First-principles data

Gd2CuGa3 in P3m1, #156 / r2SCAN / states at the Fermi level per eV per atom of its element (Gd 5d) 0.26 / states at the Fermi level per eV per atom of its element (Gd 4f) 0.012 / states at the Fermi level per eV per atom of its element (Cu 3d) 0.046 / states at the Fermi level per eV per atom of its element (Ga 4s) 0.007 / states at the Fermi level per eV per atom of its element (Ga 4p) 0.097
Sc6Te4S in C2/m, #12 / r2SCAN (remark: doubtful: the cell and its end members may not have kept one structure) / energy of mixing from Sc6S5 and Sc6Te5 in the C2/m structure -6.011 meV/atom